DFT results

HSE06 predicts that N on O's site next to Zr on Ga's site in β-Ga2O3 (space group C2/m) (remark: N_O–Zr_Ga(+5) may not be converged; the host may rearrange around N_O–Zr_Ga(+5)) has a metastable (5+/4+) defect level above the top of the valence band of 0.74 eV and a metastable (5+/4+) defect level below the bottom of the conduction band of 3.44 eV.
HSE06 gives a fluorine interstitial defect neighboring nitrogen on the oxygen site in monoclinic zirconia (space group P2₁/c, monoclinic) (remark: N_O–F_i(0) can rearrange into a lower defect; N_O–F_i can rearrange into a lower defect) a metastable (+/0) defect level above the top of the valence band of 0.83 eV, a metastable (+/0) defect level below the bottom of the conduction band of 4.38 eV, a metastable (0/-) defect level above the top of the valence band of 2.89 eV and a metastable (0/-) defect level below the bottom of the conduction band of 2.31 eV.
HSE06 gives Mg on Hf's site next to W on Hf's site in monoclinic HfO2 (space group P21/c) a metastable (+/0) defect level above the top of the valence band of 0.64 eV and a metastable (+/0) defect level below the bottom of the conduction band of 5.04 eV.
r2SCAN gives silicon on the nitrogen site neighboring germanium on the silicon site in beta-silicon nitride (remark: Ge_Si–Si_N(+1) can rearrange into a lower defect; the host may rearrange around Ge_Si–Si_N(+1); Ge_Si–Si_N(0) can rearrange into a lower defect; Ge_Si–Si_N can rearrange into a lower defect) a metastable (+/0) defect level above the top of the valence band of 1.81 eV.
HSE06 predicts that nitrogen on the oxygen site neighboring calcium on the aluminum site in α-alumina (space group R3̄c, rhombohedral) (remark: Ca_Al–N_O(+4) can rearrange into a lower defect; Ca_Al–N_O(+4) may not be converged; the host may rearrange around Ca_Al–N_O(+4)) has a metastable (4+/3+) defect level above the top of the valence band of 0.63 eV and a metastable (4+/3+) defect level below the bottom of the conduction band of 7.48 eV.
HSE06 gives interstitial K in α-quartz SiO2 (space group P3221) a metastable (+/0) defect level above the top of the valence band of 7.47 eV and a metastable (+/0) defect level below the bottom of the conduction band of 0.31 eV.
r2SCAN gives a native nitrogen interstitial neighboring gallium on the aluminum site in wurtzite aluminum nitride (space group P6₃mc, hexagonal) a metastable (2-/3-) defect level above the top of the valence band of 3.72 eV.